compound	space group	theory	result
rock-salt LaS	Fm3̄m, no. 225	PET-OMAD-S (machine-learned potential)	unit cell volume 197.6 Å³; number of formula units Z 4
PbHgSeTe	R3m	PET-OMAD-S (machine-learned potential)	unit cell volume (hexagonal axes, 12 atoms) 443.0 Å³